Simulation summary

amorphous Zr60W40 oxide by r²SCAN+rVV10 (remark: a learned potential made the glass) => harmonic specific heat at 500 K 0.447 kJ/(kg K), harmonic specific heat at 600 K 0.464 kJ/(kg K)